{"formula": "copper nickel iridium oxide (CuNi₂IrO₆)", "sg": "R3", "xc": "r2SCAN+U", "vibrational entropy (50 K) [J/(mol K)]": 8, "vibrational entropy (100 K) [J/(mol K)]": 37, "vibrational entropy (200 K) [J/(mol K)]": 112, "vibrational entropy (298 K) [J/(mol K)]": 181, "vibrational entropy (600 K) [J/(mol K)]": 332, "vibrational entropy (1000 K) [J/(mol K)]": 454}
{"formula": "SrSn2Te4", "sg": "Cmcm", "xc": "r2SCAN+rVV10", "energy above hull [meV/atom]": 75, "cohesive energy [eV/atom]": 3.37, "states at Fermi level [per eV per atom]": 0.05, "unenhanced Sommerfeld coefficient [mJ/(mol K²)]": 0.91, "density [g/cm³]": 5.93, "formation energy with spin-orbit coupling [eV/atom]": -0.668}
{"formula": "cesium silver bromide (CsAgBr₂)", "sg": "P4/nmm", "xc": "r2SCAN+rVV10", "vibrational entropy (50 K) [J/(mol K)]": 60.0, "vibrational entropy (100 K) [J/(mol K)]": 115.6, "vibrational entropy (200 K) [J/(mol K)]": 180.8, "vibrational entropy (298 K) [J/(mol K)]": 219.6, "vibrational entropy (600 K) [J/(mol K)]": 288.8, "vibrational entropy (1000 K) [J/(mol K)]": 339.6}
{"formula": "BiTeO₄", "sg": "C2", "xc": "DFT (r2SCAN)", "isochoric heat capacity (50 K) [J/(mol K)]": 26.4, "isochoric heat capacity (100 K) [J/(mol K)]": 55.8, "isochoric heat capacity (200 K) [J/(mol K)]": 96.6, "isochoric heat capacity (298 K) [J/(mol K)]": 118.2, "isochoric heat capacity (600 K) [J/(mol K)]": 139.8, "isochoric heat capacity (1000 K) [J/(mol K)]": 145.8}
{"formula": "lanthanum nickel zinc boride (La₂NiZnB)", "sg": "P4/mmm", "xc": "PBEsol+DMFT", "electronic heat capacity coefficient γ [mJ/(mol K²)]": 10.880}
{"formula": "CrV2CN2", "sg": "Fmmm", "case": "+1% biaxial strain in the (001) plane", "xc": "PBEsol+DMFT", "electronic heat capacity coefficient γ [mJ/(mol K²)]": 21.768}
{"formula": "gold tin telluride (Au₂SnTe₃)", "sg": "Imm2", "xc": "r2SCAN+rVV10", "energy above hull [meV/atom]": 109, "cohesive energy [eV/atom]": 3.14, "states at Fermi level [per eV per atom]": 0.18, "unenhanced Sommerfeld coefficient [mJ/(mol K²)]": 2.58, "density [g/cm³]": 7.74, "formation energy with spin-orbit coupling [eV/atom]": -0.031}
{"formula": "SrRhZn", "case": "(100) film, about 9 Å thick (on the ordered crystal's own axes)", "xc": "PBEsol+DMFT", "electronic heat capacity coefficient γ [mJ/(mol K²)]": 2.493}